First-principles data

When a random solid solution of Ba3VAsO8 (R-3m) is calculated with DFT-HSE06, the computed band gap with spin-orbit coupling is 5.56 eV.